BeS4Zn3 in P-43m; r²SCAN; minimum Be–S interatomic distance 2.15 Å; minimum Zn–S interatomic distance 2.32 Å